Within PBEsol, defect chalcopyrite ZnGa2Te4 (space group I-4) is found to have a ρ of 5.734 g/cm3, a ⟨d_NN⟩ of 2.635 angstrom, a unit-cell parameter a of 5.930 angstrom, a lattice constant c of 11.78 angstrom and a Zn-site bond length averaged over the 4 nearest neighbours of 2.641 angstrom. Measurements on it find a density of 5.67 g/cm³ (defect chalcopyrite, structure uncertain) and a = 5.937, c = 11.87 Å (defect chalcopyrite, 298 K, structure type marked uncertain).

Within r²SCAN, TiVAs2 (space group P-3m1) (no spin) is found to have a ρ of 6.22 g/cm3, an E_coh of 4.52 eV per atom and an electronic density of states at the Fermi level N(E_F) of 0.823 per eV per atom.

Ti7Nb9 (space group P-43m) was studied in r²SCAN, where its magnetic moment equals 0.5 μB/atom.

LuScAlN3 (space group Imm2) was studied in LDA, where its theoretical lowest direct band-gap energy E_dir equals 0.989 eV.

anhydrite (CaSO4) (space group Cmcm) was studied in r²SCAN0, where its theoretical smallest direct gap equals 9.92 eV, its ρ equals 3.01 g/cm3 and its E_compound − E_competing phases equals -272 meV per atom. In experiments on it, the density is 2.93 g/cm³ (anhydrite, given as specific gravity).

Within r²SCAN, KSi (space group P-43n) is found to have a ΔH_f of -0.1 eV per atom.

UAsSe (space group P4/nmm) was studied in PBE, where its ρ equals 9.74 g/cm3, its E_compound − E_competing phases equals -52 meV per atom, its E_coh equals 4.92 eV per atom and its electronic density of states at the Fermi level N(E_F) equals 1.94 per eV per atom. Experiment gives it a density of 9.831 g/cm³ (PbFCl type, X-ray diffraction).

Li2PbGeS4 (space group I-42m) was studied in an optimally tuned hybrid (PBE-based), where its tuned short-range exact-exchange admixture equals 27.1 % and its ⟨r²⟩ − ⟨r⟩² of the Wannier function used for tuning equals 3.52 Å².

B3 AlSb (+3% biaxial strain in the (110) plane) was studied in mBJ, where its theoretical bandgap equals 1.3 eV. As measured, unstrained AlSb (F-43m) has a band gap of 1.6 eV (300 K).

Within r²SCAN+U, MnGeCl4 (space group Fdd2) is found to have a magnetic moment of 0.0 μB/atom.

Within r²SCAN, bcc Cr is found to have a DOS near E_F (about ±0.2 eV) of 0.616 states/eV per atom and an average v_F of 5.673 10⁵ m/s.

Within PBEsol+SOC, antifluorite Na2Se (space group Fm-3m) is found to have a harmonic mean of the directional hole effective masses of 0.688 m0.

Ba3MgMn2O6 (space group C2) was studied in r²SCAN, where its maximum altermagnetic spin splitting equals 0.13 eV, its average altermagnetic spin splitting equals 0.030 eV and its energy of the lowest non-altermagnetic order relative to the lowest altermagnetic order equals 3.4 meV per magnetic atom.

Within r²SCAN, FrLiMgI4 (space group P4/nbm) is found to have a ΔH_f of -1.4 eV per atom.

Ru2FeGa (space group Fm-3m) was studied in r²SCAN, where its ρ equals 10.32 g/cm3, its E_compound − E_competing phases equals -43 meV per atom, its E_coh equals 5.25 eV per atom and its electronic density of states at the Fermi level N(E_F) equals 0.65 per eV per atom.

MnNb2O6 (space group P-31m) was studied in r²SCAN+U, where its ρ equals 5.17 g/cm3. Experiment gives MnNb2O6 (columbite, Pbcn) a density of 5.27 g/cm³ (X-ray density).